Q: What does LAK give for ScAgSiSn (Pmmm)?
A: The unit cell volume (4 atoms) is 80.17 Å³.

Task: estimate the PET-OMAD-S (machine-learned potential) result for Cu<sub>8</sub>Sn (I4/mmm).
Answer: unit cell volume (Z = 2) 223.9 Å³ and volume per atom 12.44 Å³

Q: What does GGA-PBEsol give for NiAg2Al5 (Pmm2)?
A: The unit cell volume (8 atoms) is 121.7 Å³.

Q: What does r²SCAN give for Nb2Pt (P4/nmm)?
A: The unit cell volume is 103.4 Å³, the number of atoms in the cell is 6 and the volume per atom is 17.23 Å³.

Q: What does r2SCAN+rVV10 give for VNi (P4/nmm)?
A: The unit cell volume is 46.79 Å³ and the number of formula units Z is 2.

Task: estimate the HSE result for Au<sub>2</sub>InGaS<sub>4</sub> (I-4).
Answer: unit cell volume 363.5 Å³ and number of formula units Z 2

Q: What does r²SCAN give for Li2RuCdH6 (Cm)?
A: The unit cell volume (20 atoms) is 267.8 Å³ and the volume per atom is 13.39 Å³.

Q: What does r²SCAN give for Sc<sub>4</sub>As<sub>3</sub>S (Cmmm)?
A: The unit cell volume is 317.3 Å³ and the number of formula units Z is 2.